tetragonal ScZrFeRh (P4mm) was studied in r²SCAN, where its average Bader volume of Sc equals 10.6 Å^3, its average Bader volume of Zr equals 13.6 Å^3, its average Bader volume of Fe equals 19.0 Å^3 and its average Bader volume of Rh equals 22.6 Å^3.

Within r²SCAN, rhombohedral Sr4Au2Zn (R-3m) is found to have an unscreened free-electron (Drude) plasma energy of 3.21 eV, a lowest principal unscreened plasma frequency of 3.16 eV, a plasmonic quality factor −ε1/ε2 at 633 nm of 0.33, an αs (opaque sample) of 46 % and a visible light transmittance of a 10 nm film of 52 %.